DFT results

We ran r²SCAN on rhombohedral Sc₃MgIr₄ in R3̄m, no. 166 and found that its energy of formation is -1.0 eV per atom. When cubic Ba₂MnPuO₆ in Fm3̄m, no. 225 is calculated with r²SCAN+U, the quadrupole coupling size (Mn) is 2.44 MHz, the highest NQR line (Mn) is 0.710 MHz, the field gradient Vzz (O) is 6.77 ×10²¹ V/m², the field gradient's asymmetry (O) is 0.01, the quadrupole coupling size (O) is 4.19 MHz and the highest NQR line (O) is 1.26 MHz. We ran r²SCAN on YSc2Cu in Pnma and found that its electrons per atom (filled shells, Y 4d) is 2.3, its band centre from the Fermi level (filled shells, Y 4d) is -1.26 eV, its electrons per atom (filled shells, Sc 3d) is 1.8, its band centre from the Fermi level (filled shells, Sc 3d) is -1.03 eV, its electrons per atom (filled shells, Cu 3d) is 9.6 and its band centre from the Fermi level (filled shells, Cu 3d) is -3.48 eV. When monoclinic ordered K₀.₅Na₀.₅O₂ in P2/c, no. 13 is calculated with r²SCAN, the mean Bader basin volume (K) is 18.9 Å³, the mean Bader basin volume (Na) is 8.6 Å³ and the mean Bader basin volume (O) is 16.2 Å³. We ran GGA-PBEsol on MgZn7S6Se2 in P3m1 and found that its static permittivity is 9. We ran r²SCAN+rVV10 on tetragonal BaRhAgSb₂ in P4/nmm, no. 129 and found that its field gradient Vzz (Ag) is -2.45 ×10²¹ V/m² and its field gradient's asymmetry (Ag) is 0.00. We ran HSE on the (110) surface of MgGaMoO4 in Imma (ending in half a plane of Ga over MgMoO4, from the bulk band edges) and found that its surface ionization energy is 5.3 eV. When holes in Ba4SrAu2O8 in I4/mmm is calculated with HSE06 + SOC, the Seebeck coefficient at 600 K (doping 1e+18 per cm³) is 735 μV/K, the Seebeck coefficient at 600 K (doping 1e+19 per cm³) is 537 μV/K, the Seebeck coefficient at 600 K (doping 1e+20 per cm³) is 341 μV/K and the Seebeck coefficient at 600 K (doping 1e+21 per cm³) is 162 μV/K.